Computed values

- TiRuTeO₇ (#20): r2SCAN+rVV10 magnetic moment 0.00 μB/formula unit
- CrAl (#221): BEEF-vdW (remark: not the ground state) magnetic moment 2.68 μB/formula unit
- Ta3AlSi5 (C2): DFT (PBEsol) magnetic moment 0.00 μB/formula unit
- Li₂CaCd₄P₄ (#166): r2SCAN meta-GGA magnetic moment 0.00 μB/formula unit
- Ba₂LuInSe₅ (#36): r2SCAN+rVV10 magnetic moment 0.00 μB/formula unit
- Co₃(PO₄)₂·8H₂O (#12): r2SCAN+U+rVV10 magnetic moment 3.00 μB/formula unit
- Ni₇Pd (#225): r2SCAN meta-GGA magnetic moment 5.61 μB/formula unit
- TaAlB (Cmcm): r2SCAN meta-GGA magnetic moment 0.00 μB/formula unit
- Ni₁₁O₁₂ (#164): r2SCAN+U magnetic moment 3.97 μB/formula unit
- SrLaMgRuO6 (Pc): r2SCAN meta-GGA magnetic moment 0.00 μB/formula unit
- BaCdO₂ (#62): r2SCAN+rVV10 magnetic moment 0.00 μB/formula unit
- TeSe₃O (#1): r2SCAN+rVV10 magnetic moment 0.00 μB/formula unit
- TlHfTe₂ (#156): r2SCAN meta-GGA magnetic moment 0.00 μB/formula unit
- Fe₃Ni₃Pd₂ (#65): WC (remark: another spin order may be lower) magnetic moment 11.16 μB/formula unit
- USb₂ (#129): DFT-LDA (remark: not the ground state) magnetic moment 1.71 μB/formula unit
- NaMn3O4 (I-4): r2SCAN+U magnetic moment 0.00 μB/formula unit
- LiNiCuSn (#216): r2SCAN+rVV10 magnetic moment 0.00 μB/formula unit
- K2MnCl4Br2 (I4/mmm): WC (remark: another spin order may be lower) magnetic moment 3.00 μB/formula unit
- Fe₉Co₂Ni (#123): r2SCAN meta-GGA (remark: another spin order may be lower) magnetic moment 29.00 μB/formula unit
- ScV₂B₆ (#191): DFT (PBE) magnetic moment 0.00 μB/formula unit
- LiNb₅O₈ (#14): r2SCAN meta-GGA magnetic moment 0.00 μB/formula unit
- In₃Hf₂NCl₂ (#164): r2SCAN+rVV10 magnetic moment 0.00 μB/formula unit
- KVOF4 (P21/c): r2SCAN meta-GGA magnetic moment 0.00 μB/formula unit
- Zr4Co2N (Fd-3m): r2SCAN meta-GGA magnetic moment 0.00 μB/formula unit
- Rb₃Li₂GaMo₄O₁₆ (#122): r2SCAN+U magnetic moment 0.00 μB/formula unit
- FeRh₁₂B₆ (#204): r2SCAN meta-GGA magnetic moment 7.63 μB/formula unit
- Sc5Ga13 (Cmmm): r2SCAN meta-GGA magnetic moment 0.00 μB/formula unit
- MoO₃·H₂O (#8): r2SCAN+D4 magnetic moment 0.00 μB/formula unit
- double perovskite Sr₂CuOsO₆: HSE06 hybrid DFT magnetic moment 3.0 μB/formula unit
- NiCrO₄ (#63): DFT (PBEsol) (remark: other calculations of this phase find no net moment) magnetic moment 1.99 μB/formula unit
- ScCrTeO₆ (#163): r2SCAN+U magnetic moment 0.00 μB/formula unit
- CeNi₂Ge₂ (#139): PBEsol+SOC magnetic moment 0.07 μB/formula unit